First-principles data

## Sr6GeO8 in Fm-3m, cubic
r²SCAN results
dE_g/dP: 28.3 meV/GPa
theoretical ∂Eg/∂(ln V): -2.75 eV
theoretical slope of the minimum direct gap vs. ln(V/V0): -2.52 eV
bulk modulus (K): 97.4 GPa

## C12H30IN6NaO6 in R-3, rhombohedral
r²SCAN+rVV10 results
dE_g/dP: 115 meV/GPa
theoretical ∂Eg/∂(ln V): -1.86 eV
theoretical slope of the minimum direct gap vs. ln(V/V0): -1.86 eV
bulk modulus (K): 16.1 GPa

## Mg(HSeO3)2·4H2O in C2/c, monoclinic
r²SCAN+rVV10 results
dE_g/dP: -9.5 meV/GPa
theoretical ∂Eg/∂(ln V): 0.29 eV
theoretical slope of the minimum direct gap vs. ln(V/V0): 0.22 eV
bulk modulus (K): 31.0 GPa

## cubic antiperovskite K3OBr
r²SCAN+rVV10 results
dE_g/dP: 61.8 meV/GPa
theoretical ∂Eg/∂(ln V): -1.50 eV
theoretical slope of the minimum direct gap vs. ln(V/V0): -1.50 eV
bulk modulus (K): 24.3 GPa

## CuZn2AsO6 in C2/c, monoclinic
r²SCAN results
dE_g/dP: 1.1 meV/GPa
theoretical ∂Eg/∂(ln V): -0.18 eV
theoretical slope of the minimum direct gap vs. ln(V/V0): 0.19 eV
bulk modulus (K): 164 GPa